Within r2SCAN + SOC, holes in Y6NiBr10 (P-1) (remark: The undoped crystal's own electrons and holes change the coefficient by 10 μV/K or more up to 10¹⁹ per cm³ at 600 K and up to 10²⁰ at 900 K, and the second set's often at heavier doping and lower temperature too. Those values, of which some even have their sign reversed, hang on the gap, and on giving electrons and holes the same relaxation time. r2SCAN usually makes a gap too narrow. HSE06 gives these bands a gap of 0.86 eV) is found to have a thermopower S with 1e+18 carriers/cm³ at 300 K of 603 μV K⁻¹, a thermopower S with 1e+19 carriers/cm³ at 300 K of 405 μV K⁻¹, a thermopower S with 1e+20 carriers/cm³ at 300 K of 213 μV K⁻¹ and a thermopower S with 1e+21 carriers/cm³ at 300 K of 57 μV K⁻¹.

Within HSE06 + SOC, mobile holes (h⁺) in Ag3Hg2In3Te8 (P-4) is found to have a thermopower S with 1e+18 carriers/cm³ at 300 K of 429 μV K⁻¹, a thermopower S with 1e+19 carriers/cm³ at 300 K of 242 μV K⁻¹, a thermopower S with 1e+20 carriers/cm³ at 300 K of 92 μV K⁻¹ and a thermopower S with 1e+21 carriers/cm³ at 300 K of 29 μV K⁻¹.

Within HSE06 + SOC, holes in AgTaF6 (P42/mcm) (remark: The holes are so heavy that they may hop rather than move in bands, which the calculation assumes) is found to have a thermopower S with 1e+18 carriers/cm³ at 300 K of 772 μV K⁻¹, a thermopower S with 1e+19 carriers/cm³ at 300 K of 574 μV K⁻¹, a thermopower S with 1e+20 carriers/cm³ at 300 K of 376 μV K⁻¹ and a thermopower S with 1e+21 carriers/cm³ at 300 K of 178 μV K⁻¹.

Within HSE06 + SOC, conduction electrons in K2ZrO3 (Pnma) is found to have a thermopower S with 1e+18 carriers/cm³ at 300 K of -410 μV K⁻¹, a thermopower S with 1e+19 carriers/cm³ at 300 K of -219 μV K⁻¹ and a thermopower S with 1e+20 carriers/cm³ at 300 K of -72 μV K⁻¹.

Mobile holes (h⁺) in TeSe5 (C2) was studied in r2SCAN + SOC (remark: The undoped crystal's own electrons and holes change the coefficient by 10 μV/K or more up to 10¹⁸ per cm³ at 900 K, and the second set's often at heavier doping and lower temperature too. Those values hang on the gap, and on giving electrons and holes the same relaxation time. r2SCAN usually makes a gap too narrow. HSE06 gives these bands a gap of 1.30 eV), where its thermopower S with 1e+18 carriers/cm³ at 300 K equals 578 μV K⁻¹, its thermopower S with 1e+19 carriers/cm³ at 300 K equals 384 μV K⁻¹, its thermopower S with 1e+20 carriers/cm³ at 300 K equals 210 μV K⁻¹ and its thermopower S with 1e+21 carriers/cm³ at 300 K equals 55 μV K⁻¹.

Within HSE06 + SOC, conduction electrons in BiNbO4 (Cmc21) is found to have a thermopower S with 1e+18 carriers/cm³ at 300 K of -479 μV K⁻¹, a thermopower S with 1e+19 carriers/cm³ at 300 K of -284 μV K⁻¹, a thermopower S with 1e+20 carriers/cm³ at 300 K of -120 μV K⁻¹ and a thermopower S with 1e+21 carriers/cm³ at 300 K of -24 μV K⁻¹.

Within HSE06 + SOC, conduction electrons in Cu2O (Imma) is found to have a thermopower S with 1e+18 carriers/cm³ at 300 K of -264 μV K⁻¹, a thermopower S with 1e+19 carriers/cm³ at 300 K of -101 μV K⁻¹ and a thermopower S with 1e+20 carriers/cm³ at 300 K of -31 μV K⁻¹.

Within HSE06 + SOC, electrons in SrSn2O3 (Pcca) is found to have a thermopower S with 1e+18 carriers/cm³ at 300 K of -563 μV K⁻¹, a thermopower S with 1e+19 carriers/cm³ at 300 K of -366 μV K⁻¹, a thermopower S with 1e+20 carriers/cm³ at 300 K of -181 μV K⁻¹ and a thermopower S with 1e+21 carriers/cm³ at 300 K of -47 μV K⁻¹.